First-principles data

Task: estimate the r²SCAN result for cuspidine-type Gd$_{4}$Ga$_{2}$O$_{9}$.
Answer: vibrational contribution to the free energy at 50 K 59 meV per atom, vibrational contribution to the free energy at 100 K 57 meV per atom, vibrational contribution to the free energy at 200 K 45 meV per atom, vibrational contribution to the free energy at 298 K 26 meV per atom, vibrational contribution to the free energy at 600 K -71 meV per atom and vibrational contribution to the free energy at 1000 K -257 meV per atom

Task: estimate the r²SCAN result for ZnPtTeO6 [P42nm].
Answer: vibrational contribution to the free energy at 50 K 72 meV per atom, vibrational contribution to the free energy at 100 K 71 meV per atom, vibrational contribution to the free energy at 200 K 63 meV per atom, vibrational contribution to the free energy at 298 K 49 meV per atom, vibrational contribution to the free energy at 600 K -31 meV per atom and vibrational contribution to the free energy at 1000 K -192 meV per atom

Q: What does r2SCAN+rVV10 give for Zn$_{3}$Al$_{2}$Te$_{6}$ [R3]?
A: The vibrational contribution to the free energy at 50 K is 26 meV per atom, the vibrational contribution to the free energy at 100 K is 20 meV per atom, the vibrational contribution to the free energy at 200 K is -4 meV per atom, the vibrational contribution to the free energy at 298 K is -40 meV per atom, the vibrational contribution to the free energy at 600 K is -192 meV per atom and the vibrational contribution to the free energy at 1000 K is -453 meV per atom.

Q: What does r2SCAN+U give for FeCrO$_{3}$ [R-3]?
A: The vibrational contribution to the free energy at 50 K is 73 meV per atom, the vibrational contribution to the free energy at 100 K is 72 meV per atom, the vibrational contribution to the free energy at 200 K is 67 meV per atom, the vibrational contribution to the free energy at 298 K is 54 meV per atom, the vibrational contribution to the free energy at 600 K is -19 meV per atom and the vibrational contribution to the free energy at 1000 K is -170 meV per atom.